We ran r2SCAN+SOC on monoclinic Ag₂SiSe₃ (Cc, monoclinic) and found that its undoped electrical conductivity over relaxation time at 900 K is 0.0010 ×10¹⁸ per Ω m s.